First-principles data

Be2B2C (R-3m, no. 166); r2SCAN meta-GGA; net magnetization 0.00 Bohr magnetons per atom
MnAu2F8 (P21/c); r2SCAN+U; net magnetization 0.00 Bohr magnetons per atom
CsBrF (Pmma, no. 51); r2SCAN meta-GGA; net magnetization 0.00 Bohr magnetons per atom
FeCoBa2O6 (I4/mmm, no. 139); r2SCAN+U; net magnetization 0.74 Bohr magnetons per atom